Computed values

Calculations on CaZrPt (space group P4/nmm) with DFT-r2SCAN yield a plasma frequency of 3.69 eV, a rms Fermi velocity of 4.32 ×10⁵ m/s, a resistivity times mean free path of 16.7 ×10⁻¹⁶ Ω m², a lowest plasma frequency of 1.99 eV, a highest plasma frequency of 4.30 eV and a resistivity times mean free path along best axis of 12.4 ×10⁻¹⁶ Ω m².
Calculations on Zr8Te2S (space group C2/m) with DFT-r2SCAN yield a plasma frequency of 2.40 eV, a rms Fermi velocity of 2.79 ×10⁵ m/s, a resistivity times mean free path of 26.3 ×10⁻¹⁶ Ω m², a lowest plasma frequency of 1.90 eV, a highest plasma frequency of 2.73 eV and a resistivity times mean free path along best axis of 21.7 ×10⁻¹⁶ Ω m².
With DFT-r2SCAN, we obtain for LaMgPt2Ga (space group I-4m2) a plasma frequency of 4.75 eV, a rms Fermi velocity of 5.74 ×10⁵ m/s, a resistivity times mean free path of 13.0 ×10⁻¹⁶ Ω m², a lowest plasma frequency of 4.22 eV, a highest plasma frequency of 5.00 eV and a resistivity times mean free path along best axis of 11.2 ×10⁻¹⁶ Ω m².
With DFT-r2SCAN, we obtain for Li4AmAs2 (space group R-3m) a plasma frequency of 1.49 eV, a rms Fermi velocity of 3.17 ×10⁵ m/s, a resistivity times mean free path of 75.4 ×10⁻¹⁶ Ω m², a lowest plasma frequency of 1.29 eV, a highest plasma frequency of 1.58 eV and a resistivity times mean free path along best axis of 64.1 ×10⁻¹⁶ Ω m².
Calculations on LaAuCd (space group P-62m) with DFT-r2SCAN yield a plasma frequency of 3.67 eV, a rms Fermi velocity of 3.90 ×10⁵ m/s, a resistivity times mean free path of 15.7 ×10⁻¹⁶ Ω m², a lowest plasma frequency of 3.36 eV, a highest plasma frequency of 4.22 eV and a resistivity times mean free path along best axis of 11.9 ×10⁻¹⁶ Ω m².
Calculations on SrZnSn3 (space group I4mm) with DFT-r2SCAN yield a plasma frequency of 6.12 eV, a rms Fermi velocity of 10.7 ×10⁵ m/s, a resistivity times mean free path of 15.1 ×10⁻¹⁶ Ω m², a lowest plasma frequency of 2.36 eV, a highest plasma frequency of 7.30 eV and a resistivity times mean free path along best axis of 10.8 ×10⁻¹⁶ Ω m².
With DFT-r2SCAN, we obtain for La6Al2CO (space group Fm-3m) a plasma frequency of 3.23 eV, a rms Fermi velocity of 4.73 ×10⁵ m/s and a resistivity times mean free path of 22.6 ×10⁻¹⁶ Ω m².
Calculations on CoSn4Bi (space group C2/c) with DFT-r2SCAN yield a plasma frequency of 3.61 eV, a rms Fermi velocity of 4.89 ×10⁵ m/s, a resistivity times mean free path of 20.4 ×10⁻¹⁶ Ω m², a lowest plasma frequency of 2.75 eV, a highest plasma frequency of 4.28 eV and a resistivity times mean free path along best axis of 15.3 ×10⁻¹⁶ Ω m².